According to r²SCAN, BaCrRuP2 in I-4m2 has a net magnetic moment of 0.0 μB/atom.
According to r2SCAN+rVV10, At1 Cl1 Eu1 in Pnma has a field gradient Vzz (Eu) of 3.19 ×10²¹ V/m², a field gradient's asymmetry (Eu) of 0.52, a quadrupole coupling size (Eu) of 69.6 MHz, a highest NQR line (Eu) of 19.9 MHz, a field gradient Vzz (At) of -17.3 ×10²¹ V/m² and a field gradient's asymmetry (At) of 0.13.
According to r²SCAN, the P1 W3 (100) surface in I-42m (outermost layer W, subsurface P, 2 W and 2 W) has a surface energy of 2.5 J/m2.
At the r2SCAN with HSE06 band edges level, a missing oxygen atom in B6 Br1 K3 O10 in R3m (site at 0 0 0.66, multiplicity 3, Wyckoff letter a) (remark: further charges may be stable) shows a unpaired electrons (charge +2) of 0.00, a unpaired electrons (charge +1) of 1 and a unpaired electrons (charge 0) of 0.00.
According to r²SCAN, B6 Ta2 Zr1 in P6/mmm has a resistivity times mean free path along worst axis of 8.25 ×10⁻¹⁶ Ω m².
At the r2SCAN+rVV10 level, Bi1 Ga1 In1 in P21/m shows a width of hyperbolic range of 0.00 eV and a mean interband ε2 from 800 to 2500 nm of 78.
According to GGA-PBEsol, In8 Mn3 Nb1 in P3m1 (under 10 GPa pressure) has a net magnetic moment of 0.9 μB/atom.
According to r²SCAN, chromium substituting for tantalum in K1 O3 Ta1 in Pm-3m (x_Cr = 25%) has a net spin moment of the cell of 1 μB and a largest spin moment on one atom of 1.029 μB.
At the r2SCAN + spin-orbit coupling level, hole transport in Ba2 O8 Ti3 in C2/m shows a Seebeck coefficient at 900 K (doping 1e+18 per cm³) of 827 μV/K, a Seebeck coefficient at 900 K (doping 1e+19 per cm³) of 629 μV/K, a Seebeck coefficient at 900 K (doping 1e+20 per cm³) of 431 μV/K and a Seebeck coefficient at 900 K (doping 1e+21 per cm³) of 237 μV/K.
According to WC, Al1 Au2 Ga1 Ti2 in P-4m2 (remark: doubtful) has a mean electron effective mass of 0.66 m_e.
According to SevenNet-0 (machine-learned potential), Ga2 Ni3 Zn1 in P-3m1 has a lowest optical phonon at the zone centre (negative if imaginary) of 84.16 cm⁻¹.
According to r2SCAN shifted to the HSE06 gap, At1 H1 Na2 in P4/nmm has a refractive index at 589 nm (across c) of 1.97 and a refractive index at 589 nm (along c) of 1.98.
At the r²SCAN level, Ni2 Rh1 V2 in C2/m shows an elastic constant (C44) of 142 GPa, an elastic constant (C55) of 89.7 GPa, an elastic constant (C66) of 111 GPa, an elastic constant (C15) of 28.0 GPa, an elastic constant (C25) of 4.7 GPa and an elastic constant (C35) of -34.6 GPa.
According to r2SCAN+rVV10, Rb2SnSeS2 in C2/m has an electron density of states mass of 0.44 m_e, an effective density of conduction states at 300 K of 7.4e+18 per cm³, a distance to the next conduction band of 0.21 eV, a hole mass of 2.1 m_e, a hole density of states mass of 2.6 m_e and an effective density of valence states at 300 K of 1.1e+20 per cm³.
At the r²SCAN level, Ca3Pa2ZrN6 in C2/m shows an interband ε2 (3 eV) of 3.8 and an interband ε2 (5 eV) of 5.9.
At the r2SCAN+rVV10 shifted to the HSE06 gap level, Cs2RbPtO2 in Pnnm shows a refractive index at 589 nm (along a) of 1.86, a refractive index at 589 nm (along b) of 1.93 and a refractive index at 589 nm (along c) of 1.89.